- BaS(100) (Fm-3m) on top of SnO2(100) (P42/mnm): r2SCAN+rVV10 work of separation W_sep 0.564 J m-2, shortest nearest-neighbour distance across the interface 2.80 angstrom, potential step due to the interface dipole -1.98 eV
- Sr3Fe2O5 (No. 71), T/K = 600: r2SCAN+U intragranular κ_lat along the a axis (grain size 100 nm) 2.0 W/(m·K), grain-interior phonon thermal conductivity parallel to b at 100 nm grain size 2.9 W/(m·K), c-axis lattice thermal conductivity of a single 100 nm grain 2.2 W/(m·K)
- MnCo3Se4 (P-43m): LDA net magnetization 0.10 μ_B/atom
- ordered GeTe0.25Se0.75 (No. 166): r2SCAN+rVV10 shear modulus G 21 GPa, elastic modulus 51 GPa
- Ba4SnTeI2 (P2/m): r2SCAN+rVV10 electron occupation of the 5p subshell per barium atom 6.0, centroid of the occupied Ba 5p PDOS (E_F = 0) -14.41 eV, electron occupation of the 5s subshell per tin atom 1.7, centroid of the occupied Sn 5s PDOS (E_F = 0) -6.05 eV, electron occupation of the 5p subshell per tin atom 4.5, centroid of the occupied Sn 5p PDOS (E_F = 0) -0.58 eV
- GaAs/AlAs0.3125P0.625Sb0.0625 heterojunction, coherently strained to (110)-oriented GaAs: HSE06 + SOC conduction band discontinuity ΔE_c (positive if higher in AlAs0.3125P0.625Sb0.0625) -0.092 eV, valence band discontinuity ΔE_v (positive if higher in GaAs) 0.558 eV, theoretical energy gap of GaAs 1.304 eV, theoretical energy gap of AlAs0.3125P0.625Sb0.0625 1.770 eV
- C15H9F5N2O (No. 2): r2SCAN+rVV10 electron occupation of the 2p subshell per carbon atom 2.5, C 2p-band center vs. VBM (occupied states) -5.52 eV, electron occupation of the 1s subshell per hydrogen atom 0.7, H 1s-band center vs. VBM (occupied states) -5.87 eV, electron occupation of the 2p subshell per oxygen atom 4.1, O 2p-band center vs. VBM (occupied states) -4.76 eV
- LaRhTeO6 (P-31c), at 600 K: r2SCAN intragranular κ_lat along the a axis (grain size 100 nm) 3.8 W/(m·K), grain-interior phonon thermal conductivity parallel to b at 100 nm grain size 3.8 W/(m·K), c-axis lattice thermal conductivity of a single 100 nm grain 2.5 W/(m·K)
- ordered Ni3In0.5Al0.5 (No. 123): r2SCAN electron occupation of the 3p subshell per aluminum atom 2.4, centroid of the occupied Al 3p PDOS (E_F = 0) -4.29 eV
- BaLaMnNbO6 (P1): r2SCAN+U and HSE06 high-frequency dielectric constant 4.57, vibrational part of the static dielectric constant 27.5, refr. index 2.14, birefringence 0.032, reflectivity below the band gap 0.132, electronic polarisability 17.8 Å³ per formula unit
- wurtzite AlN (No. 186), O_N–S_N complex: r2SCAN binding energy E_b (energy released on pairing) for O_N^+ + S_N^+ ⇌ (O_N-S_N)^2+ -0.46 eV, binding energy E_b (energy released on pairing) for O_N^- + S_N^+ ⇌ (O_N-S_N)^0 1.24 eV
- ZrCuSi2 (No. 129): r2SCAN ε″ (interband, 3 eV) 15, ε″ (interband, 5 eV) 12